Calculated properties

baddeleyite-type TiO2 [P2_1/c]
functional: r2SCAN shifted to the HSE06 gap
onset of direct absorption at 1 per μm: 3.93 eV
computed onset above band gap: 0.09 eV
onset of direct absorption at 10 per μm: 4.15 eV
direct absorption at 589 nm: 0.00 per μm
efficiency of an ideal solar cell 0.5 μm thick by direct absorption: 0.1 %